Simulation summary

[BEEF-vdW] hexagonal chromium(I) hydride: magnetic moment = 0.00 μB per formula unit
[r2SCAN+rVV10] Lu2Sn2O7 (Fd-3m): net magnetic moment = 0.00 μB per formula unit
[r2SCAN+rVV10] rhombohedral Ce4UO8S2 (R-3m): net magnetic moment = 2.00 μB/formula unit
[PBEsol+SOC] Ba2CoIr3As4 (C222) (remark: another spin order may be lower): magnetic moment = 0.67 μB/formula unit
[r2SCAN+rVV10] monoclinic MgZrS3 (C2/m): total magnetic moment per formula unit = 0.00 μB
[DFT-PBE] cubic manganese gallium nitride (Mn3GaN) (Pm-3m): total spin moment = 2.74 μB per formula unit
[DFT-r2SCAN] triclinic La4Ni3FeO12 (P-1) (remark: the magnetic order is undecided): magnetic moment = 8.0 μB per formula unit
[r2SCAN+rVV10] cubic SrGe2S5 (Fd-3m): net moment = 0.00 μB/formula unit
[DFT-r2SCAN] triclinic Cs4MnGe2O7 (P-1) (remark: another spin order may be lower): magnetic moment = 5.00 μB/formula unit
[DFT-PBE] tetragonal Hf2TiIr5B2 (P4/mbm): net moment per formula unit = 0.00 μB
[DFT-r2SCAN] CuAg9 (C2/m): total magnetic moment = 0.00 μB per formula unit
[DFT-r2SCAN] trigonal ScTa3Fe6Co2 (P3m1): net magnetic moment per f.u. = 15.70 μ_B